Calculated properties

| Crystal | Symmetry | Case | Functional | Remark | Result |
|---|---|---|---|---|---|
| tetragonal ScInSn₂ | No. 123 | - | r2SCAN | - | wavelength (dip in reflectance) 420 nm; reflectance (dip in reflectance) 51 % |
| hexagonal Tm₂NiAs₂ | No. 194 | - | HSE06 | - | undoped Seebeck coefficient with scattering by density of states (300 K) 22 μV/K; undoped Seebeck coefficient with scattering by density of states (600 K) 18 μV/K; undoped Seebeck coefficient with scattering by density of states (900 K) 18 μV/K |
| orthorhombic Mg₃TiO₂(BO₃)₂ | No. 26 | - | r2SCAN | - | elastic constant (C44) 100 GPa; elastic constant (C55) 43.8 GPa; elastic constant (C66) 52.3 GPa |
| BaAu2GaGe | P4/nmm | - | r2SCAN | - | electrons per atom (filled shells, Ba 5p) 6.0; band centre from the Fermi level (filled shells, Ba 5p) -13.37 eV; electrons per atom (filled shells, Au 5d) 9.6; band centre from the Fermi level (filled shells, Au 5d) -4.87 eV; electrons per atom (filled shells, Ga 4s) 1.4; band centre from the Fermi level (filled shells, Ga 4s) -6.06 eV |
| crystalline Zn–Al₂O₃ interface, with 2 O/nm² at the interface | - | - | r2SCAN with HSE06 band edges | a learned potential made the glass; doubtful | hole barrier 4.212 eV |
| orthorhombic MoCoP | No. 62 | - | r2SCAN | - | shear modulus 131 GPa; Young's modulus 338 GPa |
| a-Sn₃₃.₃₃O₆₆.₆₇ | - | Mo-on-Sn substitution (Mo_Sn), average over sites | HSE06 | this method missed its lab check; a learned potential made the glass; only 2 of 6 sites gave a value | vertical level above valence band (charge -1 to 0) 2.42 eV; vertical level below conduction band (charge -1 to 0) -0.05 eV |
| HgBiAs | P3m1 | neutral Bi-on-As antisite, 27-atom cell | HSE06 | - | density of states within about 0.4 eV of the Fermi level 0.208 states/eV per atom |
| Ta3Mo13 | Pm-3m | - | MACE-MPA-0 (machine-learned potential) | - | shear modulus (Hill average) 106.0 GPa; Young's modulus (Hill average) 285.2 GPa; elastic constant C11 527.2 GPa; elastic constant C12 198.0 GPa; elastic constant C44 78.34 GPa; highest zone-centre vibration of the computed cell 244.3 cm⁻¹ |
| a-Al₄₀O₆₀ | - | Ir-on-Al substitution (Ir_Al), average over sites | HSE06 | this method missed its lab check; a learned potential made the glass; often inside a band | vertical level above valence band (charge +1 to +2) -0.49 eV; vertical level below conduction band (charge +1 to +2) 5.95 eV; vertical level above valence band (charge 0 to -1) 5.29 eV; vertical level below conduction band (charge 0 to -1) 0.17 eV; vertical level above valence band (charge -1 to -2) 6.06 eV; vertical level below conduction band (charge -1 to -2) -0.60 eV |
| orthorhombic Y₅Sn₁₃ | No. 71 | - | r2SCAN | - | states at the Fermi level 0.37 per eV per atom |
| tetragonal La₂Dy₂Ge₂O | No. 139 | - | SevenNet-0 (machine-learned potential) | - | shear modulus (Hill average) 20.84 GPa; Young's modulus (Hill average) 57.35 GPa; elastic constant C11 152.0 GPa; elastic constant C12 78.95 GPa; elastic constant C13 48.47 GPa; elastic constant C33 83.67 GPa |